W3Ge (Pm-3n), (211) surface | r2SCAN | work function Φ: 4.4 eV